Calculated properties

Task: estimate the DFT-r2SCAN result for KMoO3(IO3) (P21/c).
Answer: conventional cell volume 563.0 Å³, number of atoms in the cell 36 and volume per atom 15.64 Å³

Q: What does DFT-PBEsol give for C15 YNi2?
A: The conventional cell volume (24 atoms) is 353.0 Å³.

Q: What does DFT-r2SCAN give for CdSnSe2 (P4/mmm)?
A: The conventional cell volume (4 atoms) is 100.0 Å³.

Task: estimate the HSE12s result for SiW (P4/nmm).
Answer: conventional cell volume 55.41 Å³ and number of formula units Z 2

Task: estimate the DFT-r2SCAN result for BaAlO2(O2) (P1).
Answer: conventional cell volume (Z = 4) 365.0 Å³

Q: What does MS0 give for HgAl4P4Te (R3m)?
A: The conventional cell volume (hexagonal axes) is 682.1 Å³, the number of formula units Z is 3 and the volume per atom is 22.74 Å³.

Task: estimate the DFT-r2SCAN result for MnCoNi2 (I4/mmm).
Answer: conventional cell volume 90.96 Å³ and number of formula units Z 2

Task: estimate the r2SCAN+rVV10 result for LiTl3Se2 (C2/m).
Answer: conventional cell volume (24 atoms) 696.5 Å³ and volume per atom 29.02 Å³